When KCrSe2 (space group #160) is calculated with PET-OMat-S (machine-learned potential), the unit cell volume (hexagonal axes) is 288.6 Å³ and the number of formula units Z is 3.
We ran r2SCAN meta-GGA on Zr5C3Si2 (space group #166) and found that its unit cell volume (hexagonal axes) is 468.7 Å³ and its number of atoms in the cell is 30.
We ran CHGNet 0.3.0 (machine-learned potential) on Pb2GaTaN4 (space group #99) (remark: doubtful: it relaxed to a cell whose proportions differ from the given one's by over 8%) and found that its unit cell volume is 126.4 Å³ and its number of atoms in the cell is 8.
We ran PET-OMAD-S (machine-learned potential) on Ga2BAs3 (space group #156) and found that its volume of the conventional unit cell is 117.4 Å³, its number of atoms in the cell is 6 and its volume per atom is 19.56 Å³.
When AgCo4Sn (space group F-43m) is calculated with optB86b-vdW, the unit-cell volume (Z = 4) is 320.0 Å³ and the volume per atom is 13.33 Å³.
When Y3Rh2CoGa8 (space group Immm) is calculated with DFT (PBE), the cell volume V is 505.7 Å³, the number of formula units Z is 2 and the volume per atom is 18.06 Å³.
When chalcopyrite silver indium telluride is calculated with MS2, the volume of the conventional unit cell is 530.4 Å³, the number of atoms in the cell is 16 and the volume per atom is 33.15 Å³.
We ran GFN1-xTB (tight binding) on InGa2P3 (space group #21) and found that its volume of the conventional unit cell is 561.6 Å³ and its number of atoms in the cell is 24.
When BaTiO3 (space group C2/c) is calculated with SevenNet-0 (machine-learned potential), the conventional cell volume is 733.8 Å³ and the number of formula units Z is 8.
When Mg2STe (space group #122) is calculated with PET-OMat-S (machine-learned potential), the unit cell volume is 450.9 Å³ and the number of atoms in the cell is 16.
When Sr2PtO4 (space group #142) is calculated with r2SCAN meta-GGA, the unit-cell volume (56 atoms) is 786.2 Å³.
We ran r2SCAN meta-GGA on SeO2 (space group Pmc21) and found that its volume of the conventional unit cell is 198.1 Å³ and its number of atoms in the cell is 12.
We ran r2SCAN meta-GGA on Fe32AsSe8S23 (space group #8) and found that its volume of the unit cell is 2588 Å³ and its number of atoms in the cell is 128.
We ran r2SCAN+rVV10 on CsCuF3 (space group I4/mcm) and found that its cell volume V (20 atoms) is 315.0 Å³.
When TiMo3 (space group #71) is calculated with DFT (PBEsol), the cell volume is 122.1 Å³, the number of formula units Z is 2 and the volume per atom is 15.26 Å³.
When ScGaO3 (space group #161) is calculated with SevenNet-l3i5+D3(BJ) (machine-learned potential), the volume of the unit cell (hexagonal axes) is 323.1 Å³ and the number of formula units Z is 6.
We ran DFT-LDA on Ge2Mg2SeTe3 (space group #123) and found that its volume of the unit cell is 195.4 Å³ and its number of formula units Z is 1.
When TlCdRhCl6 (space group #149) is calculated with optB88-vdW, the unit cell volume (9 atoms) is 256.4 Å³ and the volume per atom is 28.49 Å³.
When Sn2GeSi (space group #12) is calculated with DFT (PBE), the unit cell volume is 457.0 Å³ and the number of formula units Z is 4.
We ran r2SCAN+rVV10 on TlAg2AuS2 (space group C2/m) and found that its conventional cell volume (Z = 4) is 542.6 Å³.
We ran MACE-MPA-0 (machine-learned potential) on Ta4Os2NiPdSn4 (space group #82) and found that its cell volume V (24 atoms) is 464.2 Å³ and its volume per atom is 19.34 Å³.
We ran r2SCAN meta-GGA on Pt2Al (space group Pmma) and found that its volume of the unit cell is 350.6 Å³ and its number of formula units Z is 8.
When La2YCu3O6 (space group C2/m) is calculated with SevenNet-l3i5 (machine-learned potential), the unit cell volume (24 atoms) is 419.1 Å³ and the volume per atom is 17.46 Å³.
We ran r2SCAN meta-GGA on Ca15Ti15Ru2O48 (space group #1) and found that its unit cell volume (80 atoms) is 892.0 Å³.